Computed values

InN2Pa (R3m) by r2SCAN -> unit cell volume (hexagonal axes) 235.1 Å³, number of formula units Z 3, volume per atom 19.59 Å³
MnCo (Pm-3m) by LDA -> unit cell volume 21.37 Å³, number of atoms in the cell 2